First-principles data

PET-OMat-S (machine-learned potential) predicts that ReCoSi2 (P21) has a volume of the conventional unit cell of 101.4 Å³ and a number of formula units Z of 2.
HSEsol predicts that Ag32Zr7SiSe32 (I-42m) has a volume of the unit cell (144 atoms) of 3640 Å³ and a volume per atom of 25.28 Å³.